At the r2SCAN meta-GGA level, the TaNi3–ZnO(10-10) interface shows an interface energy of 1.27 J/m².
According to r2SCAN meta-GGA, the TiAl2–GaN(000-1) interface has an interface energy of -0.40 J/m².
At the r2SCAN meta-GGA level, the Ru2P–SiGe(100) interface shows an interface energy of 0.60 J/m².
At the r2SCAN meta-GGA level, the NiSi2–ZnS(110) interface shows an interface energy of 1.16 J/m².
According to r2SCAN meta-GGA, the Mo8P5–Si(100) interface has an interface energy of 1.15 J/m².
According to r2SCAN meta-GGA, the YZn12–AlP(001) interface has an interface energy of 0.76 J/m².
At the r2SCAN meta-GGA level, the HfSi2–InGaAs2(001) interface shows an interface energy of 0.16 J/m².
According to r2SCAN meta-GGA, the LaSi–Si(110) interface, with In segregated at the interface has an interface energy of 0.50 J/m².
According to r2SCAN meta-GGA, HfH2 on ZnO(10-10) has an interface energy of -3.42 J/m².
At the r2SCAN meta-GGA level, VB2 on CdS(000-1) shows an interface energy of 0.69 J/m².
At the r2SCAN meta-GGA level, the CuGa2–Si(100) interface shows an interface energy of 0.89 J/m².
At the r2SCAN meta-GGA level, the TaRh3–AlN(000-1) interface shows an interface energy of 2.39 J/m².
At the r2SCAN meta-GGA level, the TiN–α-Ga2O3(11-20) interface shows an interface energy of -1.17 J/m².
At the r2SCAN meta-GGA level, the Ni3Ga–ZnSe(001) interface shows an interface energy of 1.12 J/m².
According to r2SCAN meta-GGA, the Pt–GaSb(100) interface has an interface energy of -1.38 J/m².
According to r2SCAN meta-GGA, the ScAg4–3C-SiC(100) interface has an interface energy of 1.61 J/m².
At the r2SCAN meta-GGA level, the Zr2Si–3C-SiC(100) interface shows an interface energy of 1.93 J/m².
At the r2SCAN meta-GGA level, the WGe2–ZnO(0001) interface shows an interface energy of 1.47 J/m².
At the r2SCAN meta-GGA level, the Pd3Sn–BAs(001) interface shows an interface energy of 0.88 J/m².
According to r2SCAN meta-GGA, the ZrIr2–AlN(0001) interface has an interface energy of 1.96 J/m².
At the r2SCAN meta-GGA level, the Ru2P–Cd2SeTe(110) interface shows an interface energy of 0.96 J/m².
At the r2SCAN meta-GGA level, the Mo2B–β-Ga2O3(100) interface shows an interface energy of 2.17 J/m².
At the r2SCAN meta-GGA level, the Zn–ZnS(110) interface shows an interface energy of 0.807 J/m².
At the r2SCAN meta-GGA level, the Ca–AlAs(110) interface shows an interface energy of -2.01 J/m².
According to r2SCAN meta-GGA, the Pt3Ga–GaAs(100) interface has an interface energy of 0.53 J/m².
At the r2SCAN meta-GGA level, PtSi on Si(001), with segregated H shows an interface energy of 0.81 J/m².
According to r2SCAN meta-GGA, RhGa on 3C-SiC(110) has an interface energy of 1.27 J/m².
According to r2SCAN meta-GGA, the Pt2Si–Si(110) interface, with Y segregated at the interface has an interface energy of -0.10 J/m².
According to r2SCAN meta-GGA, the LaPt5–c-BN(001) interface has an interface energy of 3.59 J/m².
According to r2SCAN meta-GGA, the Pd3Sn–Ge(110) interface has an interface energy of 0.23 J/m².
At the r2SCAN meta-GGA level, ScNiGa2 on InP(001) shows an interface energy of 0.11 J/m².
At the r2SCAN meta-GGA level, the Pd2Si–In2AsP(001) interface shows an interface energy of 0.75 J/m².